Simulation summary

Ag(OH)F in P212121 by r2SCAN meta-GGA => electric field gradient V$_{zz}$ at Ag -10.8 ×10²¹ V/m², quadrupole asymmetry parameter for silver 0.25, electric field gradient V$_{zz}$ at O -4.87 ×10²¹ V/m², quadrupole asymmetry parameter for oxygen 0.36, magnitude of C$_{Q}$(O) 3.01 MHz, highest-frequency O NQR line 0.882 MHz
YCr$_{4}$Cm$_{3}$O$_{12}$ in Pm by r2SCAN+U => electric field gradient V$_{zz}$ at Y -6.93 ×10²¹ V/m², quadrupole asymmetry parameter for yttrium 0.15
TlKH$_{2}$Cl$_{4}$ in I422 by r2SCAN meta-GGA => electric field gradient V$_{zz}$ at H 0.54 ×10²¹ V/m², quadrupole asymmetry parameter for hydrogen 0.02, magnitude of C$_{Q}$(H) 0.037 MHz, highest-frequency H NQR line 0.028 MHz, electric field gradient V$_{zz}$ at Cl 11.8 ×10²¹ V/m², quadrupole asymmetry parameter for chlorine 0.15
SnHgCuAgSe$_{4}$ in I$\bar{4}$ by r2SCAN+rVV10 => electric field gradient V$_{zz}$ at Ag -4.02 ×10²¹ V/m², quadrupole asymmetry parameter for silver 0.00, electric field gradient V$_{zz}$ at Cu 2.28 ×10²¹ V/m², quadrupole asymmetry parameter for copper 0.00, magnitude of C$_{Q}$(Cu) 12.1 MHz, highest-frequency Cu NQR line 6.06 MHz
PtIrFeNb in I$\bar{4}$m2 by r2SCAN meta-GGA => electric field gradient V$_{zz}$ at Nb -1.05 ×10²¹ V/m², quadrupole asymmetry parameter for niobium 0.00, magnitude of C$_{Q}$(Nb) 8.12 MHz, highest-frequency Nb NQR line 1.35 MHz, electric field gradient V$_{zz}$ at Fe 5.28 ×10²¹ V/m², quadrupole asymmetry parameter for iron 0.00
C4H24Cl7LuN4 in Pba2 by r2SCAN+rVV10 => electric field gradient V$_{zz}$ at Lu 1.17 ×10²¹ V/m², quadrupole asymmetry parameter for lutetium 0.68, magnitude of C$_{Q}$(Lu) 98.7 MHz, highest-frequency Lu NQR line 20.1 MHz
Ca3Zn4Al2 in C2/m by r2SCAN meta-GGA => electric field gradient V$_{zz}$ at Al 2.55 ×10²¹ V/m², quadrupole asymmetry parameter for aluminum 0.66, magnitude of C$_{Q}$(Al) 9.04 MHz, highest-frequency Al NQR line 2.53 MHz
W$_{2}$ZnMgN$_{4}$ in P$\bar{3}$m1 by r2SCAN meta-GGA => electric field gradient V$_{zz}$ at Mg -1.21 ×10²¹ V/m², quadrupole asymmetry parameter for magnesium 0.00, magnitude of C$_{Q}$(Mg) 5.84 MHz, highest-frequency Mg NQR line 1.75 MHz, electric field gradient V$_{zz}$ at Zn -3.52 ×10²¹ V/m², quadrupole asymmetry parameter for zinc 0.00
Sc$_{6}$As$_{2}$PS$_{3}$ in C2/m by r2SCAN meta-GGA => electric field gradient V$_{zz}$ at As 0.42 ×10²¹ V/m², quadrupole asymmetry parameter for arsenic 0.23, magnitude of C$_{Q}$(As) 3.16 MHz, highest-frequency As NQR line 1.59 MHz, electric field gradient V$_{zz}$ at P 0.29 ×10²¹ V/m², quadrupole asymmetry parameter for phosphorus 0.36
NpSr$_{2}$Cs$_{2}$S$_{6}$ in C2/m by r2SCAN+rVV10 => electric field gradient V$_{zz}$ at Cs -10.4 ×10²¹ V/m², quadrupole asymmetry parameter for cesium 0.37, magnitude of C$_{Q}$(Cs) 0.863 MHz, highest-frequency Cs NQR line 0.182 MHz, electric field gradient V$_{zz}$ at Sr 3.47 ×10²¹ V/m², quadrupole asymmetry parameter for strontium 0.05
MgAgTlCl$_{6}$ in P$\bar{3}$1c by r2SCAN+rVV10 => electric field gradient V$_{zz}$ at Tl 3.05 ×10²¹ V/m², quadrupole asymmetry parameter for thallium 0.00, electric field gradient V$_{zz}$ at Ag -1.14 ×10²¹ V/m², quadrupole asymmetry parameter for silver 0.00, electric field gradient V$_{zz}$ at Mg 0.01 ×10²¹ V/m², quadrupole asymmetry parameter for magnesium 0.00
HfAg$_{3}$Br$_{2}$F$_{6}$ in C2/m by r2SCAN meta-GGA => electric field gradient V$_{zz}$ at Hf 12.6 ×10²¹ V/m², quadrupole asymmetry parameter for hafnium 0.23, magnitude of C$_{Q}$(Hf) 1029 MHz, highest-frequency Hf NQR line 219 MHz, electric field gradient V$_{zz}$ at Br 24.8 ×10²¹ V/m², quadrupole asymmetry parameter for bromine 0.42